Calculated properties

- NbOsB (space group Pbam): DFT-r2SCAN B–B nearest-neighbor distance 1.87 Å, Os–B nearest-neighbor distance 2.22 Å, Nb–B nearest-neighbor distance 2.32 Å
- NiAs-type TiSb (space group P63/mmc): DFT-r2SCAN orientation-averaged linear CTE (100 K) 5.2 10⁻⁶/K, orientation-averaged linear CTE (200 K) 8.2 10⁻⁶/K, orientation-averaged linear CTE (300 K) 9.0 10⁻⁶/K, orientation-averaged linear CTE (400 K) 9.3 10⁻⁶/K, orientation-averaged linear CTE (500 K) 9.5 10⁻⁶/K, orientation-averaged linear CTE (700 K) 9.7 10⁻⁶/K
- Ta₃Pt₂N (space group P4₁32): DFT-r2SCAN Ta 5d partial density of states at the Fermi level per eV per Ta atom 0.71, Pt 5d partial density of states at the Fermi level per eV per Pt atom 0.38, N 2p partial density of states at the Fermi level per eV per N atom 0.088
- MnTiF₆ (manganese fluorotitanate) (space group R3̄): DFT-HSE06 theoretical VBM–CBM gap 3.6 eV
- BaCaCoF₆ (space group P3̄1c): r2SCAN+U magnitude of e²qQ/h at the Ca site 2.27 MHz, highest pure quadrupole resonance frequency of calcium 0.485 MHz, main component V_zz of the EFG tensor at Co 9.65 ×10²¹ V/m², Co-site field-gradient asymmetry parameter 0.00, magnitude of e²qQ/h at the Co site 98.0 MHz, highest pure quadrupole resonance frequency of cobalt 21.0 MHz
- Ag₂Cr₃TaS₈ (space group P2/m): DFT-r2SCAN electron occupation of the 4d subshell per silver atom 9.8, silver 4d band centre (filled states only, valence band top at zero) -3.40 eV, electron occupation of the 3d subshell per chromium atom 4.7, chromium 3d band centre (filled states only, valence band top at zero) -2.28 eV, electron occupation of the 5d subshell per tantalum atom 3.5, electron occupation of the 3p subshell per sulfur atom 4.7
- SrMg₂Au(110) slab (space group Cmcm), 8.2-Å-thick slab: BEEF-vdW (remark: doubtful: it includes the strain energy of another functional's geometry) surface energy σ 0.8 J m⁻²
- Zn₂PtO₄ (space group Cmmm): DFT-r2SCAN formation enthalpy -1.1 eV atom⁻¹